Simulation summary

According to HSE06 + SOC, electron carriers in CuPtAsS2 [Cmc21] has a Seebeck coefficient α for a doping density of 1e+18/cm³ at 900 K of -67 μV/K, a Seebeck coefficient α for a doping density of 1e+19/cm³ at 900 K of -280 μV/K, a Seebeck coefficient α for a doping density of 1e+20/cm³ at 900 K of -286 μV/K and a Seebeck coefficient α for a doping density of 1e+21/cm³ at 900 K of -147 μV/K.
At the DFT (LDA) level, CsNa2Au3 [P4/mmm] (remark: doubtful: it includes the strain energy of another functional's geometry) shows a formation energy of -0.15 eV/atom.